SrRh4Si3 [P4/mmm]
functional: the RPA on formation and cohesion (on r2SCAN's orbitals)
atomisation energy per atom within the random phase approximation (RPA): 5.47 eV per atom
formation energy from exact exchange plus RPA correlation (EXX+RPA): -0.779 eV per atom